Simulation summary

Nb3TaN6 in Pmc2_1, #26 by hybrid DFT (HSE06) => computed band gap 0.00 eV